At the r2SCAN level, BaRh5Sb2 in #71 shows an occupation n_5p per Ba atom of 5.9, a centroid of the occupied Ba 5p PDOS (E_F = 0) of -13.12 eV, an occupation n_4d per Rh atom of 8.5, a centroid of the occupied Rh 4d PDOS (E_F = 0) of -2.14 eV, an occupation n_5s per Sb atom of 1.5 and a centroid of the occupied Sb 5s PDOS (E_F = 0) of -10.33 eV.
According to r2SCAN, Sc3Hf4 in #176 has an occupation n_3d per Sc atom of 1.8, a centroid of the occupied Sc 3d PDOS (E_F = 0) of -0.96 eV, an occupation n_5d per Hf atom of 3.1 and a centroid of the occupied Hf 5d PDOS (E_F = 0) of -1.39 eV.
According to r2SCAN, VFeCoSn in #216 has an occupation n_3d per V atom of 3.9, a centroid of the occupied V 3d PDOS (E_F = 0) of -2.28 eV, an occupation n_3d per Fe atom of 7.0, a centroid of the occupied Fe 3d PDOS (E_F = 0) of -2.00 eV, an occupation n_3d per Co atom of 7.9 and a centroid of the occupied Co 3d PDOS (E_F = 0) of -2.15 eV.
According to r2SCAN, ThHfCo2H6 in R-3m has an occupation n_3d per Co atom of 7.8, a centroid of the occupied Co 3d PDOS (E_F = 0) of -1.98 eV, an occupation n_1s per H atom of 1.1 and a centroid of the occupied H 1s PDOS (E_F = 0) of -5.88 eV.